hexagonal YRu3B2 (space group P6/mmm)
functional: r2SCAN+SOC
unit cell volume (6 atoms): 78.41 Å³